First-principles data

[PBEsol] CuGaTe2 in Cm: DOS within ~0.4 eV of EF = 0.196 states/eV per atom